Within r²SCAN+rVV10, Cs2Pd2NpS4 (space group C2/m) is found to have a net magnetic moment μ of 0.33 Bohr magnetons per atom.
Within DFT (r2SCAN), InNb₆V (space group Pm3̄) is found to have a net magnetic moment μ of 0.14 Bohr magnetons per atom.
Within DFT (r2SCAN), K4BaPu3O12 (space group Im-3m) is found to have a net magnetic moment μ of 0.30 Bohr magnetons per atom.
Within DFT (r2SCAN), BiCuO₆Te (space group P2/c) is found to have a net magnetic moment μ of 0.00 Bohr magnetons per atom.
KSe₃U (space group Pnma) was studied in r²SCAN+rVV10, where its net magnetic moment μ equals 0.00 Bohr magnetons per atom.
Within vdW-DF-cx, the (110) surface of Mn3Co (space group Fm-3m) (7.9 Å film) is found to have a net magnetic moment μ of 3.11 Bohr magnetons per atom.
Within DFT (r2SCAN), Dy₂Eu₃Si₃ (space group P4/mmm) (remark: 4f moments left out; the magnetic order is undecided) is found to have a net magnetic moment μ of 0.00 Bohr magnetons per atom.
AlSe₃Y (space group P2₁/c) was studied in hybrid DFT (HSE06), where its net magnetic moment μ equals 0.00 Bohr magnetons per atom.
Within DFT-PBEsol, CuCrCl3Br (space group P1) (remark: not the ground state) is found to have a net magnetic moment μ of 0.00 Bohr magnetons per atom.
Within DFT (r2SCAN), N₈PuRe₂Sr₃ (space group P3̄m1) is found to have a net magnetic moment μ of 0.00 Bohr magnetons per atom.
N₅VW₃ (space group Cm) (on the lattice of Nb3VN5) was studied in DFT-PBEsol, where its net magnetic moment μ equals 0.11 Bohr magnetons per atom.
Within DFT-PBEsol, Cr₄GaPdS₈ (space group F4̄3m) is found to have a net magnetic moment μ of 0.78 Bohr magnetons per atom.